Computed values

compound  symmetry  method  quasiparticle weight at valence top  quasiparticle weight at conduction bottom
Ag₂InGaTe₄ (silver indium gallium telluride)  I-4  GW (G0W0 from r²SCAN)  0.75  0.77
LiYbAlF6  P-31c  GW (G0W0 from HSE06)  0.81  0.91